Calculated properties

[r2SCAN with HSE06 band edges] Rh on Si(001) (remark: this method failed a lab check: a barrier's change between two contacts on one III–V crystal; this method failed a lab check: a barrier's change between two nitrides or other such compounds on Si or Ge): barrier height Φ_Bn = 0.579 eV, barrier height Φ_Bp = 0.540 eV [expt.: Rh on Si: Schottky barrier for electrons = 0.72 eV (300 K, n-type)]
[r2SCAN+rVV10 with HSE06 band edges] ThN(100) (Fm-3m)/MgSc2S4(110) (Fd-3m) (remark: this method failed a lab check: a barrier's change between two metals on one substrate): barrier height Φ_Bn = 0.03 eV, barrier height Φ_Bp = 2.58 eV
[r2SCAN+rVV10 with HSE06 band edges] I4/mmm In(101) on I4/mcm KInTe2(100) (remark: this method failed a lab check: a barrier's change between two metals on one substrate): barrier height Φ_Bn = 0.0521 eV, barrier height Φ_Bp = 1.56 eV
[r2SCAN+rVV10 with HSE06 band edges] MoO2(010) (P21/c)/ZrS2(0001) (P-3m1) (remark: this method failed a lab check: a barrier's change between two metals on one substrate): barrier height Φ_Bn = 0.249 eV, barrier height Φ_Bp = 1.42 eV
[r2SCAN with HSE06 band edges] ScGa/O-terminated diamond(001) interface (remark: this method failed its lab check): barrier height Φ_Bn = 3.10 eV, barrier height Φ_Bp = 2.20 eV
[r2SCAN+rVV10 with HSE06 band edges] LiPd(10-11) (P-6m2)/SrV2O6(001) (Pnma) (remark: this method failed a lab check: a barrier's change between two metals on one substrate): barrier height Φ_Bn = 0.57 eV, barrier height Φ_Bp = 3.64 eV
[r2SCAN+rVV10 with HSE06 band edges] La2BiO2(101) (I4/mmm)/As2Se3(010) (P21/c) (remark: this method failed a lab check: a barrier's change between two metals on one substrate): barrier height Φ_Bn = 0.971 eV, barrier height Φ_Bp = 0.994 eV
[r2SCAN with HSE06 band edges] Ta2Co on Si(111) (remark: this method failed its lab check): barrier height Φ_Bn = 0.63 eV, barrier height Φ_Bp = 0.49 eV
[r2SCAN+rVV10 with HSE06 band edges] Cu(111) (Fm-3m)/SnNb2O6(001) (C2/c) (remark: this method failed a lab check: a barrier's change between two metals on one substrate): barrier height Φ_Bn = 0.568 eV, barrier height Φ_Bp = 1.91 eV
[r2SCAN+rVV10 with HSE06 band edges] Ta(100) (Im-3m)/AgScO2(01-12) (R-3m) (remark: this method failed a lab check: a barrier's change between two metals on one substrate): barrier height Φ_Bn = 0.30 eV, barrier height Φ_Bp = 3.22 eV
[r2SCAN+rVV10 with HSE06 band edges] MoGe2(100) (Pnma)/WSe2(0001) (P63/mmc) (remark: this method failed a lab check: a barrier's change between two metals on one substrate): barrier height Φ_Bn = 1.06 eV, barrier height Φ_Bp = 0.36 eV
[r2SCAN with HSE06 band edges] Y5Si3/Si(111) interface, with interfacial Cl (remark: this method failed its lab check): barrier height Φ_Bn = 0.28 eV, barrier height Φ_Bp = 0.84 eV